When CuMgO4Rh (Imma) (600 K) is calculated with r²SCAN, the κ_lat (a axis) is 8.8 W m-1 K-1, the κph ∥ b is 11 W m-1 K-1 and the lattice thermal conductivity along the c axis is 8.2 W m-1 K-1.

When NiO8P2V (P21/m) (600 K) is calculated with r2SCAN+U, the κ_lat (a axis) is 5.5 W m-1 K-1, the κph ∥ b is 4.5 W m-1 K-1 and the lattice thermal conductivity along the c axis is 4.8 W m-1 K-1.

When CrPTeS3 (C2/m) (at 300 K) is calculated with r2SCAN+rVV10, the κ_lat is 5.1 W m-1 K-1, the kL (no isotope scattering) is 5.2 W m-1 K-1, the lattice thermal conductivity at a grain size of 100 nm is 2.8 W m-1 K-1, the thermal diffusivity of the lattice is 3.3 mm²/s, the constant-volume heat capacity is 1.55 MJ/(m³ K) and the heat-capacity-weighted anharmonic linewidth (% of frequency) is 0.91.

When Mn4P6ON12 (I-43m) (at 600 K) is calculated with r²SCAN, the κ_lat is 13 W m-1 K-1, the kL (no isotope scattering) is 14 W m-1 K-1, the lattice thermal conductivity at a grain size of 100 nm is 6.2 W m-1 K-1, the thermal diffusivity of the lattice is 4.4 mm²/s, the constant-volume heat capacity is 2.97 MJ/(m³ K) and the heat-capacity-weighted anharmonic linewidth (% of frequency) is 1.8.